Simulation summary

Calculations on Ba1 Na1 O5 V2 in P4/mmm (double counting: following, bands: pbesol, kelvin: 600) with PBEsol+DMFT at 600 K yield a magnetic ions' share of the states at the poorer edge of the gap by DMFT, taken as 0 if there is no gap or a wide band sets it of 0.00 % and an electronic heat capacity coefficient by DMFT of 28.8 mJ/(mol K²). With PBEsol+DMFT at 600 K with a fixed double counting, we obtain for Hf1 Ti3 in P63/mmc a magnetic ions' share of the states at the poorer edge of the gap by DMFT, taken as 0 if there is no gap or a wide band sets it of 0.00 % and an electronic heat capacity coefficient by DMFT of 11.64 mJ/(mol K²). Calculations on C15 HfCo2 with r2SCAN+DMFT at 600 K with a fixed double counting yield a magnetic ions' share of the states at the poorer edge of the gap by DMFT, taken as 0 if there is no gap or a wide band sets it of 0.00 % and an electronic heat capacity coefficient by DMFT of 13.5 mJ/(mol K²). With r2SCAN+DMFT at 600 K with a fixed double counting, we obtain for Co2 Ga3 Y1 in P6/mmm (double counting: fixed, bands: r2scan, kelvin: 600) a magnetic ions' share of the states at the poorer edge of the gap by DMFT, taken as 0 if there is no gap or a wide band sets it of 0.00 % and an electronic heat capacity coefficient by DMFT of 17.64 mJ/(mol K²). With PBEsol+DMFT at 600 K, we obtain for YNiO3 in Pnma a magnetic ions' share of the states at the poorer edge of the gap by DMFT, taken as 0 if there is no gap or a wide band sets it of 0.00 % and an electronic heat capacity coefficient by DMFT of 13.5 mJ/(mol K²). With PBEsol+DMFT at 600 K with a fixed double counting, we obtain for As1 Ni2 Y5 in I4/mcm a magnetic ions' share of the states at the poorer edge of the gap by DMFT, taken as 0 if there is no gap or a wide band sets it of 0.00 % and an electronic heat capacity coefficient by DMFT of 18.72 mJ/(mol K²). Calculations on HfFe4Al8 in I4/mmm (double counting: fixed, bands: r2scan, kelvin: 600) with r2SCAN+DMFT at 600 K with a fixed double counting yield a magnetic ions' share of the states at the poorer edge of the gap by DMFT, taken as 0 if there is no gap or a wide band sets it of 0.00 % and an electronic heat capacity coefficient by DMFT of 131 mJ/(mol K²). With r2SCAN+DMFT at 600 K with a fixed double counting, we obtain for NiSbAs in Pmn21 a magnetic ions' share of the states at the poorer edge of the gap by DMFT, taken as 0 if there is no gap or a wide band sets it of 0.00 % and an electronic heat capacity coefficient by DMFT of 3.51 mJ/(mol K²). Calculations on As2 La1 Ni1 in I-4m2 with r2SCAN+DMFT at 600 K with a fixed double counting yield a magnetic ions' share of the states at the poorer edge of the gap by DMFT, taken as 0 if there is no gap or a wide band sets it of 0.00 % and an electronic heat capacity coefficient by DMFT of 4.04 mJ/(mol K²). Calculations on Al9 Fe2 in P21/c with PBEsol+DMFT at 600 K with a fixed double counting yield a magnetic ions' share of the states at the poorer edge of the gap by DMFT, taken as 0 if there is no gap or a wide band sets it of 0.00 % and an electronic heat capacity coefficient by DMFT of 17.1 mJ/(mol K²). With PBEsol+DMFT at 600 K with a fixed double counting, we obtain for Co1 V8 in R-3 (double counting: fixed, bands: pbesol, kelvin: 600) a magnetic ions' share of the states at the poorer edge of the gap by DMFT, taken as 0 if there is no gap or a wide band sets it of 0.00 % and an electronic heat capacity coefficient by DMFT of 30.78 mJ/(mol K²). Calculations on Hf2VMn3 in P63/mmc (double counting: fixed, bands: pbesol, kelvin: 600) with PBEsol+DMFT at 600 K with a fixed double counting yield a magnetic ions' share of the states at the poorer edge of the gap by DMFT, taken as 0 if there is no gap or a wide band sets it of 0.00 % and an electronic heat capacity coefficient by DMFT of 37.8 mJ/(mol K²). Calculations on Be32 Co5 Fe10 Sc1 in F-43m (double counting: fixed, bands: r2scan, kelvin: 600) with r2SCAN+DMFT at 600 K with a fixed double counting yield a magnetic ions' share of the states at the poorer edge of the gap by DMFT, taken as 0 if there is no gap or a wide band sets it of 0.00 % and an electronic heat capacity coefficient by DMFT of 197 mJ/(mol K²). Calculations on Co2 Ga3 in P4 (double counting: fixed, bands: pbesol, kelvin: 600) with PBEsol+DMFT at 600 K with a fixed double counting yield a magnetic ions' share of the states at the poorer edge of the gap by DMFT, taken as 0 if there is no gap or a wide band sets it of 0.00 % and an electronic heat capacity coefficient by DMFT of 15.5 mJ/(mol K²). With r2SCAN+DMFT at 600 K with a fixed double counting, we obtain for Cr3 Mn2 in P-421m a magnetic ions' share of the states at the poorer edge of the gap by DMFT, taken as 0 if there is no gap or a wide band sets it of 0.00 % and an electronic heat capacity coefficient by DMFT of 43.0 mJ/(mol K²). Calculations on Zr4Co2In4Sn in P2/m with r2SCAN+DMFT at 600 K with a fixed double counting yield a magnetic ions' share of the states at the poorer edge of the gap by DMFT, taken as 0 if there is no gap or a wide band sets it of 0.00 % and an electronic heat capacity coefficient by DMFT of 12 mJ/(mol K²). Calculations on Sb3 Sm1 V1 in Pbcm with r2SCAN+DMFT at 600 K with a fixed double counting (remark: 4f levels left out) yield a magnetic ions' share of the states at the poorer edge of the gap by DMFT, taken as 0 if there is no gap or a wide band sets it of 0.00 % and an electronic heat capacity coefficient by DMFT of 22.85 mJ/(mol K²). Calculations on Sc2 Si4 Ti3 in Pnma (double counting: fixed, bands: r2scan, kelvin: 600) with r2SCAN+DMFT at 600 K with a fixed double counting yield a magnetic ions' share of the states at the poorer edge of the gap by DMFT, taken as 0 if there is no gap or a wide band sets it of 0.00 % and an electronic heat capacity coefficient by DMFT of 19.98 mJ/(mol K²). With r2SCAN+DMFT at 600 K with a fixed double counting, we obtain for C2 Nb2 V1 in C2/m a magnetic ions' share of the states at the poorer edge of the gap by DMFT, taken as 0 if there is no gap or a wide band sets it of 0.00 % and an electronic heat capacity coefficient by DMFT of 5.45 mJ/(mol K²). Calculations on Ni5 Pd12 Zn1 in Cmmm with PBEsol+DMFT at 600 K with a fixed double counting yield a magnetic ions' share of the states at the poorer edge of the gap by DMFT, taken as 0 if there is no gap or a wide band sets it of 0.00 % and an electronic heat capacity coefficient by DMFT of 162 mJ/(mol K²). With PBEsol+DMFT at 600 K with a fixed double counting, we obtain for Al4 Mn3 Si2 in C2 a magnetic ions' share of the states at the poorer edge of the gap by DMFT, taken as 0 if there is no gap or a wide band sets it of 0.00 % and an electronic heat capacity coefficient by DMFT of 53.1 mJ/(mol K²). With r2SCAN+DMFT at 600 K with a fixed double counting, we obtain for Fe2 Ga1 Si1 in P4/mmm a magnetic ions' share of the states at the poorer edge of the gap by DMFT, taken as 0 if there is no gap or a wide band sets it of 0.00 % and an electronic heat capacity coefficient by DMFT of 9.2 mJ/(mol K²). Calculations on Al3 Co3 Si4 in Im-3m with r2SCAN+DMFT at 600 K with a fixed double counting yield a magnetic ions' share of the states at the poorer edge of the gap by DMFT, taken as 0 if there is no gap or a wide band sets it of 0.00 % and an electronic heat capacity coefficient by DMFT of 6.5 mJ/(mol K²). Calculations on Co3 Mn1 Ti4 in Im-3m (double counting: fixed, bands: r2scan, kelvin: 600) with r2SCAN+DMFT at 600 K with a fixed double counting yield a magnetic ions' share of the states at the poorer edge of the gap by DMFT, taken as 0 if there is no gap or a wide band sets it of 0.00 % and an electronic heat capacity coefficient by DMFT of 19.2 mJ/(mol K²). With r2SCAN+DMFT at 600 K with a fixed double counting, we obtain for Al3 Hf2 Ni1 in R-3m a magnetic ions' share of the states at the poorer edge of the gap by DMFT, taken as 0 if there is no gap or a wide band sets it of 0.00 % and an electronic heat capacity coefficient by DMFT of 9.24 mJ/(mol K²). With PBEsol+DMFT at 600 K with a fixed double counting, we obtain for Ga2 Ti1 V5 in P-4m2 (double counting: fixed, bands: pbesol, kelvin: 600) a magnetic ions' share of the states at the poorer edge of the gap by DMFT, taken as 0 if there is no gap or a wide band sets it of 0.00 % and an electronic heat capacity coefficient by DMFT of 58.4 mJ/(mol K²). With PBEsol+DMFT at 600 K with a fixed double counting, we obtain for LaCoGe in P4/nmm (double counting: fixed, bands: pbesol, kelvin: 600) a magnetic ions' share of the states at the poorer edge of the gap by DMFT, taken as 0 if there is no gap or a wide band sets it of 0.00 % and an electronic heat capacity coefficient by DMFT of 20.4 mJ/(mol K²). Calculations on Fe1 Mn3 Nb1 Ti1 in P63mc (double counting: fixed, bands: r2scan, kelvin: 600) with r2SCAN+DMFT at 600 K with a fixed double counting yield a magnetic ions' share of the states at the poorer edge of the gap by DMFT, taken as 0 if there is no gap or a wide band sets it of 0.00 % and an electronic heat capacity coefficient by DMFT of 34.2 mJ/(mol K²). In the lab, MnSi (P213) shows a Sommerfeld coefficient of 36 mJ/(mol K²) (from C/T extrapolated to 0 K). With PBEsol+DMFT at 600 K with a fixed double counting, we obtain for B20 MnSi in P213 a magnetic ions' share of the states at the poorer edge of the gap by DMFT, taken as 0 if there is no gap or a wide band sets it of 0.00 % and an electronic heat capacity coefficient by DMFT of 13.26 mJ/(mol K²). With r2SCAN+DMFT at 600 K with a fixed double counting, we obtain for Ge1 Hf2 Ni1 in P21/m a magnetic ions' share of the states at the poorer edge of the gap by DMFT, taken as 0 if there is no gap or a wide band sets it of 0.00 % and an electronic heat capacity coefficient by DMFT of 6.0 mJ/(mol K²). With PBEsol+DMFT at 600 K with a fixed double counting, we obtain for Ge1 Hf2 Ni9 in P4/mmm (double counting: fixed, bands: pbesol, kelvin: 600) a magnetic ions' share of the states at the poorer edge of the gap by DMFT, taken as 0 if there is no gap or a wide band sets it of 0.00 % and an electronic heat capacity coefficient by DMFT of 5 mJ/(mol K²). Calculations on tetragonal Ta5Si3 with r2SCAN+DMFT at 600 K with a fixed double counting yield a magnetic ions' share of the states at the poorer edge of the gap by DMFT, taken as 0 if there is no gap or a wide band sets it of 0.00 % and an electronic heat capacity coefficient by DMFT of 6.08 mJ/(mol K²).